Computed values

| formula | functional | remark | theoretical insulator gap [eV] |
|---|---|---|---|
| gallium nitride with an amorphous lanthanum tantalate overlayer | dielectric-dependent PBE0 | a learned potential made the glass | 5.80 |